DFT results

compound & space group & case & theory & remark & result \\
\hline
YCu9Sn2 & P4/mbm & - & DFT-r2SCAN & - & mean Bader basin volume (Y) 15.3 Å³; mean Bader basin volume (Cu) 13.1 Å³; mean Bader basin volume (Sn) 20.1 Å³ \\
strontium disulfate & P$\bar{1}$, No. 2 & holes & HSE06 with spin–orbit coupling & The holes are so heavy that they may hop rather than move in bands, which the calculation assumes & Seebeck coefficient at 900 K (doping 1e+18 per cm³) 851 μV/K; Seebeck coefficient at 900 K (doping 1e+19 per cm³) 652 μV/K; Seebeck coefficient at 900 K (doping 1e+20 per cm³) 454 μV/K; Seebeck coefficient at 900 K (doping 1e+21 per cm³) 254 μV/K \\
PbMnZrO5 & R-3 & - & r2SCAN+U+rVV10 & - & volume 12.2 Å³ per atom \\
KZr$_3$F$_{13}$(0001) surface & R$\bar{3}$m, No. 166 & - & r2SCAN+rVV10 & - & surface ionization energy 7.88 eV \\
Ta3B2As & P63/mmc & - & DFT-r2SCAN & - & states at the Fermi level 0.19 per eV per atom \\
rocksalt lanthanum antimonide & - & holes & r2SCAN with spin–orbit coupling & The undoped crystal's own electrons and holes change the coefficient by 10 μV/K or more up to 10²⁰ per cm³ at 300 K, up to 10²⁰ at 600 K and up to 10²⁰ at 900 K, and the second set's often at heavier doping and lower temperature too. Those values, of which some even have their sign reversed, hang on the overlap, and on giving electrons and holes the same relaxation time. r2SCAN can close a real gap. HSE06 gives these bands no gap & highest power factor over relaxation time (300 K) 9.8 ×10¹⁰ W/(m K² s); highest power factor over relaxation time (600 K) 29 ×10¹⁰ W/(m K² s); highest power factor over relaxation time (900 K) 48 ×10¹⁰ W/(m K² s) \\
skutterudite Sn3Ir2Te3 & R-3 & - & r2SCAN and r2SCAN+rVV10 & - & static dielectric constant 22.2 \\
tritellurium dichloride & P2$_1$/c, No. 14 & - & r2SCAN+rVV10 & - & electron density of states mass 2.8 m_e; effective density of conduction states at 300 K 1.2e+20 per cm³; distance to the next conduction band 0.05 eV; hole mass 1.3 m_e; hole density of states mass 3.3 m_e; effective density of valence states at 300 K 1.5e+20 per cm³ \\
SrCo2In5 & Immm & - & DFT-r2SCAN & - & plasma frequency 2.59 eV; rms Fermi velocity 4.53 ×10⁵ m/s; resistivity times mean free path 36.7 ×10⁻¹⁶ Ω m²; lowest plasma frequency 1.73 eV; highest plasma frequency 3.53 eV; resistivity times mean free path along best axis 21.9 ×10⁻¹⁶ Ω m² \\
BaCdOS & - & (11$\bar{2}$0)-cut slab, about 8 Å thick (on the ordered crystal's own axes), with Pb for the outermost Ba & HISS+SOC & - & computed band gap 3.79 eV \\
NiSi$_2$/Si (110) metal-semiconductor junction, with Be segregated at the interface & - & - & r2SCAN with HSE06 band edges & this method failed its lab check & electron barrier 0.50 eV; hole barrier 0.62 eV \\
Li2SnF6 & P-31m & - & r2SCAN+rVV10 & - & volume 10.5 Å³ per atom \\
PbGe$_3$STe$_3$ & Cm, No. 8 & - & DFT-PBEsol & - & mean distance from Te to its 6 nearest neighbours 3.041 Å \\
KNa$_4$GaO$_4$ & Pbca, No. 61 & - & DFT-r2SCAN & - & hole mass (along b) 47 m_e \\
Cs$_4$K$_2$Rb$_2$SeS$_3$ & Fmm2, No. 42 & - & DFT-HSE06 & - & formation energy -1.10 eV per atom \\
NaBaTiBiO6 & F-43m & +1% equibiaxial strain in (001) & DFT-HSE06 & - & energy relative to the unstrained cell 2.469 meV/atom; mean in-plane stress, positive in tension 3.208 GPa \\